First-principles data

r2SCAN+U shifted to the HSE06 gap gives Mn3Fe2Sb(PO4)6 [P1] a calculated E$_{onset}$ − E$_{g}$ of 0.63 eV, a direct optical absorption onset E$_{onset}$ at 10 μm⁻¹ of 4.50 eV, a 589 nm absorption coefficient due to k-conserving transitions of 0.21 per μm and an ideal solar conversion efficiency of a 0.5 micron thick PV cell without phonon-assisted absorption of 12.0 %. r2SCAN meta-GGA gives HfFe$_{4}$In [F$\bar{4}$3m] a volumetric mass density of 9.89 g/cc. r2SCAN meta-GGA gives TiV$_{4}$Fe [C2/m] a V/N of 13.6 Å3/atom. DFT-LDA gives Bi2TeSeS [C2/m] (remark: doubtful: it includes the strain energy of another functional's geometry) a ΔH$_{mix}$ relative to Bi$_{2}$Te$_{2}$S (C2/m) and Bi$_{2}$Se$_{2}$S (C2/m) of 3.535 meV per atom. r2SCAN meta-GGA predicts that CoPt3Cu2 [Cmmm] has a d$_{NN}$(Co–Pt) of 2.62 Å and a d$_{NN}$(Pt–Cu) of 2.63 Å. r2SCAN meta-GGA gives CoSi$_{4}$ [I4/mmm] a R at λ = 450 nm of 48 %, a R at λ = 550 nm of 52 %, a R at λ = 633 nm of 57 % and a R at λ = 650 nm of 58 %. WC gives a Li$_\text{Zn}$ center in La$_{2}$ZnPtO$_{6}$ [C2/m] (1 of 4 replaced) (remark: doubtful: it includes the strain energy of another functional's geometry) a substitution energy of -0.37 eV. r2SCAN+rVV10 with HSE06 band edges gives Sb vacancy in Sb4Se3S3 [Pmc21] (site 2b at 0.5 0.42 0.94, in the growth that favours it most) (remark: further charges may be stable) a formation energy with the Fermi level at midgap of 0.61 eV. DFT (PBEsol) predicts that Li$_{2}$PdH$_{4}$ [I4/mmm] has an E$_{form}$ of -0.35 eV/atom. r2SCAN+U gives K2FeCr2O8·2H2O [P-1] a d$_{NN}$(O–H) of 0.98 Å, a d$_{NN}$(Cr–O) of 1.63 Å, a d$_{NN}$(Fe–O) of 2.06 Å and a d$_{NN}$(K–O) of 2.71 Å. r2SCAN meta-GGA gives Cu$_{2}$SiS$_{3}$ [Cmc2$_{1}$] an average electronic contribution to the dielectric constant of 7.83. r2SCAN meta-GGA gives Sc$_{2}$Zn$_{2}$Ga [P4/mbm] an average QTAIM atomic volume of Sc of 12.5 Å^3, an average QTAIM atomic volume of Zn of 21.0 Å^3 and an average QTAIM atomic volume of Ga of 23.9 Å^3. r2SCAN meta-GGA gives La2Ti2O7 [C2/m] a high-frequency edge of the phonon DOS of 900 cm^-1, a frequency of the uppermost LO branch as q → 0 of 900 cm^-1, a ⟨ω$_{ph}$⟩ of 337 cm^-1, a Debye temperature Θ$_{D}$ based on the mean phonon frequency ⟨ω⟩ of 646 K, a maximum phonon gap of 127 cm^-1 and an E$_{ZPE}$ of 62.6 meV per atom. r2SCAN+rVV10 predicts that C$_{11}$H$_{17}$Cl$_{3}$O$_{4}$ [P2$_{1}$] has an electron mass parallel to the b-axis of 2.2 m_0. r2SCAN+rVV10 gives HgZnTe$_{2}$ [R3m] (temp. 300 K) an a-axis lattice thermal conductivity of 1.7 W/mK, a lattice thermal conductivity along [010] of 1.7 W/mK and a κ$_{L}$ along c of 1.0 W/mK. HSEsol predicts that PbMoF$_{6}$ [I4/m] has a magnetic moment of 0.25 Bohr magnetons per atom. r2SCAN+rVV10 predicts that a-B–C–H (45 at.% B, 37 at.% C and 18 at.% H, density 2.397 g/cm³) (remark: a learned potential made the glass; the glass is under strong stress) has a ⟨Z*⟩ of B of 0.86 e, a ⟨Z*⟩ of C of -0.99 e and a ⟨Z*⟩ of H of -0.11 e. r2SCAN+rVV10 gives a film of BeO(10$\bar{1}$0) (P6$_{3}$mc) on LaCuO$_{2}$(01$\bar{1}$2) (R$\bar{3}$m) a work of separation per unit area of 0.988 J/m2, a shortest distance across the interface of 1.61 Å and a dipole potential step across the interface of 0.648 eV. r2SCAN+rVV10 predicts that Nb$_{2}$WVO$_{8}$ [Cmmm] (remark: not the ground state) has a magnetic moment of 0.23 Bohr magnetons per atom. r2SCAN+U predicts that Co$_{3}$Cr(PO$_{4}$)$_{4}$ [Pm] has an electron band mass of 25.00 m_0. r2SCAN meta-GGA gives Sr$_{5}$Pt$_{4}$ [Pnma] a shortest Pt–Pt bond length of 2.69 Å and a d$_{NN}$(Sr–Pt) of 3.02 Å. HSE06+BSE gives ZnSiN$_{2}$ [I$\bar{4}$2d] ((001) biaxial strain, ε = +0.5%) a 589 nm refractive index with excitonic contributions included of 2.339. In the lab, ZnSiN2 (Pna21) shows a refractive index of 2.205 (film, at 676.4 nm, along c, TE max guided mode, assumed to be n_z). r2SCAN meta-GGA gives Li$_{6}$AgAuO$_{2}$ [P$\bar{6}$m2] a lowest zone-centre optic mode frequency (negative when imaginary) of -57.14 cm^-1. HISS gives Al$_{8}$N$_{5}$P$_{3}$ [P3m1] a V/N of 13.5 Å3/atom. HSEsol gives a neutral H$_\text{i}$ center in RbMnP [P4/nmm] (24-atom supercell) (remark: doubtful: the result may owe much to the strain of another method's geometry) a total magnetic moment per cell of 27.11 μB and a largest on-site spin moment of 3.347 μB. r2SCAN meta-GGA predicts that Mg$_{2}$Mn$_{2}$S$_{3}$Se [Cm] has an E$_{form}$ of -1.34 eV/atom. r2SCAN meta-GGA predicts that MgCdPo2 [R3m] has a magnetic moment of 0.00 Bohr magnetons per atom. r2SCAN+U predicts that Ni$_{2}$MnV$_{3}$(PO$_{4}$)$_{6}$ [P1] has a calculated minimum direct band gap of 0.36 eV. SevenNet-0 (machine-learned potential) predicts that LiRuBr$_{4}$ [I$\bar{4}$] has an incompressibility of 10 GPa. r2SCAN meta-GGA predicts that Ca$_{2}$ZnN$_{2}$ [I4/mmm] (temp. 600 K) has a median mean free path of heat-carrying phonons of 13 nm, a median phonon group velocity (heat-carrying modes) of 3.3 km s⁻¹ and a median phonon scattering time for heat-carrying modes of 3.7 ps. DFT-LDA gives Ag$_{5}$Sn [C2] ((100) biaxial strain, ε = -3%) (remark: doubtful) an energy relative to the unstrained structure of 15.25 meV per atom. r2SCAN meta-GGA gives AlVO$_{4}$ [Cmcm] a band gap E$_{g}$ neglecting spin-orbit coupling (r2SCAN) of 3.54 eV.